Simulation summary

Au₃Sb₂ [Ibam] by DFT-r2SCAN => density of states at the Fermi energy including spin-orbit interaction 0.42 per eV per atom
Gd1.25Y0.75Ti2O7 [Fd-3m], random alloy by DFT-r2SCAN => site-averaged size of the atomic-sphere spin moment on gadolinium 6.82 Bohr magnetons
NbWRhAl [P4mm] by PET-MAD-S 1.6 (machine-learned potential) => single-crystal elastic constant C44 72.65 GPa, ν (Hill average) 0.354, longitudinal sound velocity v_l (polycrystalline) 5.075 km/s, v_t (polycrystal) 2.411 km/s, Debye temperature from elastic constants 323.2 K
Ba₂Ti₆O₁₁N₂ [Cm] by DFT-r2SCAN => number of electrons in occupied 5p states per Ba atom 5.9, occupied Ba 5p band center relative to the valence band maximum -11.22 eV, number of electrons in occupied 3d states per Ti atom 2.0, occupied Ti 3d band center relative to the valence band maximum -3.50 eV, number of electrons in occupied 2p states per O atom 5.0, occupied O 2p band center relative to the valence band maximum -3.09 eV
ScVO₃ [R-3] by DFT-HSE06 => theoretical band-gap energy 2.69 eV
NiV9O15 [P-1] by r²SCAN+U => single-crystal elastic constant C44 84.2 GPa, single-crystal elastic constant C55 86.8 GPa, single-crystal elastic constant C66 90.8 GPa, single-crystal elastic constant C14 -2.9 GPa, single-crystal elastic constant C15 -3.6 GPa, single-crystal elastic constant C16 -3.6 GPa
Mn₂Hf₃S₈ [C2/m], T = 300 K by DFT-r2SCAN => phonon frequency below which 50% of the heat is carried for a grain size of 100 nm 45 1/cm, phonon frequency below which 90% of the heat is carried for a grain size of 100 nm 135 1/cm
Mg₃Rh₃CuZn₂ [P-62m] by DFT-r2SCAN => plasma frequency 5.04 eV, Fermi velocity v_F (rms) 6.76 ×10⁵ m/s, interconnect figure of merit ρλ 13.8 ×10⁻¹⁶ Ω m², minimum unscreened plasma frequency 4.00 eV, highest plasma frequency ω_p in any direction 5.49 eV, resistivity–mean free path product along the best axis 12.4 ×10⁻¹⁶ Ω m²
Am₂Ru₂O₇ [Fd-3m] by DFT-HSE06 => theoretical minimum direct band gap 0.49 eV
orthorhombic inverse perovskite Sr₃SiO by r²SCAN+rVV10 => energy above hull (E_hull) 0.0 meV atom⁻¹, crystal binding energy relative to isolated atoms 4.23 eV atom⁻¹, crystallographic density D_x 4.03 g/cm3
HfNb₃Co₈Ru₄ [Pm-3m] by SevenNet-l3i5 (machine-learned potential) => average volume per atom 13.4 Å³ per atom
Cu₂HgSiSeTe₃ [Cm], +2% biaxial strain parallel to (100) by DFT-PBEsol => average volume per atom 26.7 Å³ per atom
Rb2ReI6 [Fm-3m] by DFT-PBEsol (remark: not the ground state) => m_e* 0.71 mₑ
Zn3HfO5 [Pca21] by DFT-r2SCAN => magnetic moment 0.00 μ_B/atom
SrInAlTe₄ [P4/nbm], negative charge carriers (e⁻) by HSE06 with spin–orbit coupling => highest power factor normalised by the relaxation time at 300 K with a Seebeck coefficient of magnitude no less than 100 microvolts per K 2.4 ×10¹⁰ W/(m K² s), highest power factor normalised by the relaxation time at 600 K with a Seebeck coefficient of magnitude no less than 100 microvolts per K 11 ×10¹⁰ W/(m K² s), highest power factor normalised by the relaxation time at 900 K with a Seebeck coefficient of magnitude no less than 100 microvolts per K 29 ×10¹⁰ W/(m K² s)
Ba₂ZrO₃ [Immm] by DFT-r2SCAN => average partial charge on barium by Bader partitioning 1.39 e, average partial charge on zirconium by Bader partitioning 1.54 e, average partial charge on oxygen by Bader partitioning -1.44 e
post-perovskite CaPtO₃ by DFT-r2SCAN => compression modulus 170 GPa
Rb₂Te₃ [Immm] by r²SCAN+rVV10 => minimum Te–Te interatomic distance 3.07 angstrom, nearest-neighbour Rb–Te distance 3.73 angstrom
KNa₂P [Pmmn] by r²SCAN+rVV10 shifted to the HSE06 gap => n(0) 2.53, electronic dielectric constant 6.40, n at 589 nm 2.87, optical anisotropy Δn in the long-wavelength limit 0.178, birefringence Δn at 589 nm 0.412, absorption threshold for vertical transitions at α = 1 μm⁻¹ 1.11 eV
Nb₄C₂SbAs [P-6m2] by DFT-r2SCAN => hyperbolic window width 0.00 eV, average interband ε₂ between 800 and 2500 nm 37
YPS [Pnma] by DFT-r2SCAN => energy above hull (E_hull) 0.0 meV atom⁻¹, crystal binding energy relative to isolated atoms 5.29 eV atom⁻¹, crystallographic density D_x 4.20 g/cm3
Zr₃Pd₃GeSi₂ [Imm2] by DFT-HSE06 => median of the optical transition energies 3.432 eV
C26H29HgNO3 [P1] by DFT-HSE06 => theoretical band-gap energy 3.84 eV
pyrite-type RuTe₂ (110) covered by orthorhombic Na₂PtO₂ (010), lattice match 2 by r²SCAN+rVV10 => work of separation per unit area 0.915 J m-2, minimum atom–atom distance between film and substrate 2.31 angstrom, interface dipole potential -1.28 eV
Ti₃Cu gate on a-SiO₂ by r²SCAN with HSE06 band edges (remark: a learned potential made the glass; doubtful) => Φ_Bp 5.36 eV
Pd₅Si [C2/m] by DFT-r2SCAN => V_zz at the Si nucleus -3.39 ×10²¹ V/m², η_Q(Si) 0.69
Cu3Cd2Zn2Al3Te8Se2 [P1], interstitial H by r²SCAN, against HSE06's band edges => donor level below the CBM 1.22 eV, trap depth of the deepest defect level, relative to the nearest band edge 0.73 eV, acceptor level above the VBM 0.73 eV, formation energy of H_i⁺ at the VBM 0.97 eV
CaCuAg [P21/c] by DFT-r2SCAN => lightness (L*) 85, a* value 0.00, CIELAB yellow-blue coordinate b* 9, CIELAB chroma 9
Hf₂AgN [Cmcm] by DFT-r2SCAN => interband imaginary permittivity ε″ at 3 eV 9.8, interband imaginary permittivity ε″ at 5 eV 5.9
Ga27As25N2 [P1] by DFT-HSE06 => theoretical band gap including spin-orbit coupling 0.72 eV, crystallographic density D_x 5.33 g/cm3, energy relative to the most stable decomposition products 62 meV atom⁻¹
Li₃InH₆ [P2₁/c] by DFT-r2SCAN => m_e* 0.64 mₑ
1L-PtTe₂ supported on HfN (100) by r²SCAN+rVV10 with HSE06 band edges (remark: the sheet didn't stay whole; this method failed a lab check: a barrier's change between two contacts, against spectra) => Φ_Bn 0.712 eV, Φ_Bp -0.061 eV